{"formula": "Co₂O₅P", "sg": "C2/c, No. 15", "xc": "r2SCAN+U shifted to the HSE06 gap", "long-wavelength index of refraction": 2.11, "high-frequency dielectric constant ε∞": 4.44, "refractive index n (λ = 589 nm)": 2.45, "double refraction at long wavelengths": 0.350, "double refraction for 589 nm light": 0.733, "photon energy hν at the 1 per micron onset of direct absorption [eV]": 2.33}
{"formula": "C14H18Cu2N2O14", "sg": "P-1", "xc": "r2SCAN+rVV10 shifted to the HSE06 gap", "long-wavelength index of refraction": 1.68, "high-frequency dielectric constant ε∞": 2.82, "refractive index n (λ = 589 nm)": 1.71, "double refraction at long wavelengths": 0.141, "double refraction for 589 nm light": 0.156, "Abbe number (νd)": 33}
{"formula": "Cs₃KO₈Ru₂", "sg": "P3̄m1, No. 164", "xc": "r2SCAN shifted to the HSE06 gap", "long-wavelength index of refraction": 1.85, "high-frequency dielectric constant ε∞": 3.42, "refractive index n (λ = 589 nm)": 1.92, "double refraction at long wavelengths": 0.058, "double refraction for 589 nm light": 0.061, "photon energy hν at the 1 per micron onset of direct absorption [eV]": 2.68}
{"formula": "C26H34N2O4S4", "sg": "P-1", "xc": "r2SCAN+rVV10 shifted to the HSE06 gap", "long-wavelength index of refraction": 1.99, "high-frequency dielectric constant ε∞": 3.95, "refractive index n (λ = 589 nm)": 2.30, "double refraction at long wavelengths": 0.613, "double refraction for 589 nm light": 1.988, "photon energy hν at the 1 per micron onset of direct absorption [eV]": 1.86}
{"formula": "KY(CO₃)₂ (potassium yttrium carbonate)", "sg": "C2/c, No. 15", "xc": "r2SCAN shifted to the HSE06 gap", "long-wavelength index of refraction": 1.63, "high-frequency dielectric constant ε∞": 2.67, "refractive index n (λ = 589 nm)": 1.65, "double refraction at long wavelengths": 0.123, "double refraction for 589 nm light": 0.129, "Abbe number (νd)": 61}
{"formula": "BiNaO₈SW", "sg": "I4̄, No. 82", "xc": "r2SCAN shifted to the HSE06 gap", "long-wavelength index of refraction": 1.99, "high-frequency dielectric constant ε∞": 3.97, "refractive index n (λ = 589 nm)": 2.04, "double refraction at long wavelengths": 0.003, "double refraction for 589 nm light": 0.000, "Abbe number (νd)": 31}
{"formula": "ordered InAs₀.₇₅P₀.₂₅", "sg": "P4̄3m, No. 215", "xc": "r2SCAN+rVV10 shifted to the HSE06 gap", "long-wavelength index of refraction": 3.33, "high-frequency dielectric constant ε∞": 11.1, "refractive index n (λ = 589 nm)": 3.72, "photon energy hν at the 1 per micron onset of direct absorption [eV]": 0.71, "theoretical absorption edge offset above Eg [eV]": 0.06, "photon energy hν at the 10 per micron onset of direct absorption [eV]": 2.19}
{"formula": "F₆In₂MgV", "sg": "Fm3̄m, No. 225", "xc": "r2SCAN+U shifted to the HSE06 gap", "long-wavelength index of refraction": 1.88, "high-frequency dielectric constant ε∞": 3.55, "refractive index n (λ = 589 nm)": 1.95, "photon energy hν at the 1 per micron onset of direct absorption [eV]": 3.95, "theoretical absorption edge offset above Eg [eV]": 1.34, "photon energy hν at the 10 per micron onset of direct absorption [eV]": 4.36}